[vdW-DF-C09] WMoO6 in Pm: cell volume V = 97.92 Å³, number of formula units Z = 1, volume per atom = 12.24 Å³
[DFT (LDA)] cadmium zinc selenide (CdZn5Se6) in P3m1, No. 156: cell volume V = 272.5 Å³, number of atoms in the cell = 12
[hybrid DFT (HSE06)] copper cadmium titanium sulfide (Cu2CdTiS4) in I-42m, No. 121: cell volume V = 326.8 Å³, number of atoms in the cell = 16, volume per atom = 20.43 Å³
[SCAN] aluminum indium oxide (AlInO2) in I4mm, No. 107: cell volume V = 119.2 Å³, number of formula units Z = 2
[DFT-PBEsol] strontium copper gallium nitride (SrCuGaN) in P4/nmm, No. 129: cell volume V (Z = 2) = 133.9 Å³
[DFT-PBEsol] α-quartz silicon dioxide in P3221, No. 154: cell volume V = 116.1 Å³, number of formula units Z = 3, volume per atom = 12.90 Å³
[r²SCAN+rVV10] Ba2Sr2AsPH2 in P21, No. 4: cell volume V (Z = 2) = 426.9 Å³
[HSE06+D3(BJ)] VSCl in C2/m, No. 12: cell volume V (Z = 4) = 212.6 Å³
[r²SCAN+rVV10] copper vanadium selenide (Cu3VSe4) in P-43m, No. 215: cell volume V (8 atoms) = 169.3 Å³
[DFT (r2SCAN)] tin cadmium selenide (SnCdSe2) in P3m1, No. 156: cell volume V (Z = 3) = 392.1 Å³
[DFT-PBEsol] Ti5Ge in Cmmm: cell volume V = 191.1 Å³, number of atoms in the cell = 12
[DFT-PBEsol] Ba2MnFeO6 in P4/mmm: cell volume V (Z = 1) = 118.7 Å³, volume per atom = 11.87 Å³
[OFR2] Ti-Zn-Al compound TiZn2Al in P4/mmm, No. 123: cell volume V = 58.23 Å³, number of atoms in the cell = 4
[HSE06+D3] BiSeO4 in P-1, No. 2: cell volume V = 358.1 Å³, number of formula units Z = 4
[PET-OMat-S (machine-learned potential)] Al2S2Se in I41md, No. 109: cell volume V = 502.1 Å³, number of formula units Z = 4
[DFT (r2SCAN)] CsNaTeBr4Cl2 in C2, No. 5: cell volume V = 714.5 Å³, number of formula units Z = 2
[DFT (r2SCAN)] Fe2NiB in Pnma: cell volume V (16 atoms) = 156.3 Å³
[DFT (r2SCAN)] MgCdZn2Si2O8 in C2, No. 5: cell volume V = 335.7 Å³, number of formula units Z = 2
[DFT-PBEsol] tungsten mononitride (WN) in P63mc, No. 186: cell volume V (4 atoms) = 46.19 Å³
[hybrid DFT (HSE06)] pyrite-type SiN2: cell volume V = 86.31 Å³, number of formula units Z = 4
[hybrid DFT (HSE06)] Sc2SiSe in R-3m, No. 166: cell volume V (hexagonal axes) = 246.7 Å³, number of atoms in the cell = 12, volume per atom = 20.55 Å³
[DFT (r2SCAN)] gallium aluminum antimonide (Ga6AlSb7) in I-4m2, No. 119: cell volume V = 810.0 Å³, number of formula units Z = 2
[DFT-PBEsol] lithium nickel hydride (LiNiH3) in R-3m, No. 166: cell volume V (hexagonal axes) = 99.09 Å³, number of atoms in the cell = 15
[DFT (r2SCAN)] 2H-ScCuO2: cell volume V = 102.6 Å³, number of atoms in the cell = 8
[DFT (r2SCAN)] CaHfO3 in Cmcm: cell volume V = 248.6 Å³, number of formula units Z = 4
[r²SCAN+rVV10] Cu2HgSiTe3S in Cm: cell volume V = 403.8 Å³, number of formula units Z = 2
[r²SCAN+rVV10] C9H11N3O4 in P21, No. 4: cell volume V = 469.3 Å³, number of atoms in the cell = 54
[HISS] Al3GaN2As2 in Amm2: cell volume V = 249.4 Å³, number of formula units Z = 2, volume per atom = 15.59 Å³
[DFT-PBEsol] tantalum iron boride (TaFeB4) in P6/mmm, No. 191: cell volume V = 47.71 Å³, number of formula units Z = 1
[r²SCAN+rVV10] lithium iridium telluride (LiIrTe) in P63/mmc, No. 194: cell volume V (6 atoms) = 96.60 Å³
[DFT-PBEsol] RuAl in P213: cell volume V = 109.7 Å³, number of atoms in the cell = 8
[revTPSS] Ba2GaSe4 in P21/c: cell volume V = 1722 Å³, number of formula units Z = 8